{"formula": "CaPo", "sg": "Fm-3m", "case": "temperature: 300", "xc": "Boltzmann equation in PET-MAD, on a structure that the potential relaxed and DFT didn't", "mean LTC at 300 K (phonon Boltzmann equation, machine-learned force field) [W/(m K)]": 6.16, "lattice thermal conductivity along the most conductive direction at 300 K from the Boltzmann transport equation with a machine-learned potential [W/(m K)]": 6.16, "lowest directional lattice thermal conductivity at 300 K from the Boltzmann transport equation with a machine-learning interatomic potential [W/(m K)]": 6.16, "κ_ph anisotropy ratio (max/min, 300 K, MLFF + BTE)": 1.00, "isotopically pure mean κ_L at 300 K (MLIP, BTE) [W/(m K)]": 6.17, "phonon ⟨Γ/ω⟩ at 300 K (MLIP, BTE) [%]": 3.00}